| Crystal | Symmetry | Method | Magnetic moment [μB per formula unit] |
|---|---|---|---|
| VOsB4 | P63/mmc | r²SCAN | 0.00 |
| C4AF (Ca2FeAlO5) | Ima2 | r²SCAN+U | 0.00 |
| HgCdTeS | R3m | r²SCAN+rVV10 | 0.00 |
| Co3Ni8 | C2/m | optB88-vdW | 9.85 |
| Si2BON3 | R-3c | r²SCAN | 0.00 |
| BaPtAg3 | I4mm | r²SCAN | 0.00 |
| LiSrPd | Immm | r²SCAN | 0.00 |
| ZnAlON | Pmc21 | HSE | 0.00 |